According to r²SCAN+U, CuCo2F9 (No. 5) has a net moment per formula unit of 0.00 μB.
According to HSE06+D3, NiAs-type VTe has a net moment per formula unit of 0.00 μB.
At the DFT-r2SCAN level, BaGe2P2 (No. 105) shows a net moment per formula unit of 0.00 μB.
According to r²SCAN+U, NiSc2TiO6 (No. 146) has a net moment per formula unit of 2.0 μB.
According to DFT-PBE, Eu3Ga8 (No. 71) has a net moment per formula unit of 20.92 μB.
At the DFT-r2SCAN level, Ba2BiInO6 (No. 225) shows a net moment per formula unit of 0.00 μB.
According to DFT-PBE, ZrTaCoSi2 (No. 119) (remark: another spin order may be lower) has a net moment per formula unit of 1.67 μB.
At the DFT-r2SCAN level, CuBS2 (No. 29) shows a net moment per formula unit of 0.00 μB.